Computed values

Er<sub>2</sub>Rh<sub>3</sub>Si in R-3m, rhombohedral was studied in r2SCAN meta-GGA, where its states at the Fermi level per eV per atom of its element (Er 5d) equals 0.40, its states at the Fermi level per eV per atom of its element (Rh 4d) equals 0.39 and its states at the Fermi level per eV per atom of its element (Si 3p) equals 0.41.